Simulation summary

Task: estimate the r2SCAN result for CuZn2WO6 (copper zinc tungsten oxide) (P1).
Answer: effective hole mass at 23 degrees from the direction perpendicular to the a–c plane 3.3 m₀, hole effective mass along a direction 20° from [101] 4.4 m₀ and hole eff. mass (17° from ab-plane normal) 12 m₀

Q: What does r2SCAN+rVV10 give for Na3Ca2UTe6 (C2/m)?
A: The hole effective mass along a direction 13° from [101] is 2.2 m₀, the hole effective mass along a direction 14° from [10−1] is 3.2 m₀ and the hole eff. mass (b direction) is 3.4 m₀.

Task: estimate the r2SCAN result for Na2YbWO8P (Ibca).
Answer: hole effective mass along the a axis 20 m₀ and hole eff. mass (b direction) 32 m₀

Q: What does r2SCAN+rVV10 give for Li2PbNpBr8 (P-1)?
A: The m_h* (4° from c) is 0.72 m₀, the hole effective mass along a direction 12° from [1−10] is 2.5 m₀ and the hole effective mass along a direction 8° from [110] is 12 m₀.

Task: estimate the r2SCAN+rVV10 result for Ba3P2Se8 (P21/c).
Answer: hole eff. mass (b direction) 0.40 m₀ and hole mass parallel to the c-axis 1.1 m₀

Task: estimate the r2SCAN+rVV10 result for VFr2SeS2 (C2/m).
Answer: hole eff. mass (b direction) 2.2 m₀ and m_h* (6° from c) 25 m₀

Task: estimate the r2SCAN result for RbHgRu2O8 (rubidium mercury ruthenium oxide) (C2/m).
Answer: effective mass of holes at 10° to the a-axis 2.7 m₀, hole eff. mass (10° from ab-plane normal) 6.3 m₀ and hole eff. mass (b direction) 6.4 m₀

Task: estimate the r2SCAN result for Na2RuO3 (sodium ruthenium oxide) (C2/c).
Answer: hole eff. mass (b direction) 4.7 m₀ and hole effective mass along the a axis 10 m₀

Task: estimate the r2SCAN+rVV10 result for Tl2TeI2Br4 (I4/m).
Answer: in-plane (ab) hole effective mass 2.1 m₀ and hole mass parallel to the c-axis 1.7 m₀

Task: estimate the r2SCAN result for BaIn(BO3)F2 (P63/m).
Answer: in-plane (ab) hole effective mass 3.9 m₀

Task: estimate the r2SCAN result for Sr3CeTh2N6 (strontium cerium thorium nitride) (C2/m).
Answer: effective mass of holes at 13° to the a-axis 0.91 m₀, hole eff. mass (b direction) 1.1 m₀ and hole eff. mass (13° from ab-plane normal) 1.4 m₀

Task: estimate the r2SCAN result for Na7O2I2Cl (I4/mmm).
Answer: in-plane (ab) hole effective mass 6.0 m₀ and hole mass parallel to the c-axis 30 m₀

Q: What does r2SCAN+rVV10 give for RbSbSeS (P-1)?
A: The hole effective mass along a direction 15° from [11−1] is 1.6 m₀, the hole effective mass along a direction 11° from [1−10] is 3.7 m₀ and the hole effective mass along a direction 10° from [111] is 5.3 m₀.

Task: estimate the r2SCAN result for Li4Y3ScS8 (lithium yttrium scandium sulfide) (R-3m).
Answer: in-plane (ab) hole effective mass 2.1 m₀ and hole mass parallel to the c-axis 0.46 m₀

Task: estimate the r2SCAN+rVV10 result for C12H14N4O6 (P-1).
Answer: hole eff. mass (b direction) 1.8 m₀

Task: estimate the r2SCAN result for Cs2HgC2O6 (C2/m).
Answer: hole eff. mass (b direction) 0.57 m₀ and hole effective mass along a direction 2° from [10−1] 37 m₀

Q: What does r2SCAN+rVV10 give for La7Br12Cl (R-3)?
A: The in-plane (ab) hole effective mass is 41 m₀ and the hole mass parallel to the c-axis is 0.13 m₀.

Q: What does r2SCAN+rVV10 give for Li2Ca2BiSb (lithium calcium bismuth antimonide) (P-6m2)?
A: The in-plane (ab) hole effective mass is 0.58 m₀ and the hole mass parallel to the c-axis is 0.087 m₀.

Task: estimate the r2SCAN result for alpha-Zn2BaAs2.
Answer: hole effective mass along the a axis 0.24 m₀, hole mass parallel to the c-axis 0.77 m₀ and hole eff. mass (b direction) 0.86 m₀

Task: estimate the r2SCAN+rVV10 result for C5H3AgO3 (P2_1/c).
Answer: hole eff. mass (2° from bc-plane normal) 1.1 m₀ and m_h* (2° from c) 4.6 m₀

Task: estimate the r2SCAN+U result for In3UCl7 (indium uranium chloride) (Cm).
Answer: hole eff. mass (b direction) 0.72 m₀, hole eff. mass (18° from ab-plane normal) 1.1 m₀ and effective mass of holes at 18° to the a-axis 1.5 m₀

Task: estimate the r2SCAN result for SrHf7O15 (strontium hafnium oxide) (P1).
Answer: hole effective mass along a direction 6° from [111] 4.7 m₀, hole effective mass along a direction 9° from [11−1] 6.0 m₀ and hole effective mass along a direction 8° from [1−10] 14 m₀

Task: estimate the r2SCAN+rVV10 result for Ca3HoSb3 (calcium holmium antimonide) (Cc).
Answer: hole eff. mass (5° from ab-plane normal) 0.31 m₀ and effective mass of holes in the plane normal to that direction 0.28 m₀

Task: estimate the r2SCAN result for ZnRhF6 (R-3).
Answer: in-plane (ab) hole effective mass 8.3 m₀ and hole mass parallel to the c-axis 17 m₀